Calculations on Bi2RuAlO6 (R-3) with MACE-MPA-0 (machine-learned potential) yield a bulk modulus of 113 GPa.
With r²SCAN, we obtain for NbMnAs (P-62m) a bulk modulus of 150 GPa.